DFT results

- hafnium molybdenum zirconium nitride (HfMoZr4N6) (space group Pm), +2.4% uniaxial deformation along [001], cell otherwise fixed: PBEsol+DMFT electronic heat capacity coefficient γ 9.60 mJ/(mol K²)
- Ti4C2O (space group C2/m): PBEsol+DMFT electronic heat capacity coefficient γ 9.261 mJ/(mol K²)